Calculated properties

We ran r2SCAN on ditantalum pentoxide (Ta2O5) in C2 (remark: has imaginary modes) and found that its most imaginary phonon frequency is -147 cm-1, its highest phonon frequency is 843 cm-1 and its highest longitudinal phonon frequency at gamma is 831 cm-1.
When BaTiO2(O2) in P4bm is calculated with HSE06, the calculated band gap is 4.26 eV.